Formula & Space group & System & Theory & Remark & Energy of substitution [eV] \\
\hline
Ag4As3SbSr2 & C222 & Sn at the As position (SnAs) (8-fold site), 1 in 9 & HSE06 & - & 0.0 \\
Pt3W & P63/mmc & Ta at the W position (TaW), 1 in 6 & MS1 & doubtful: it includes the strain energy of another functional's geometry & -2.0 \\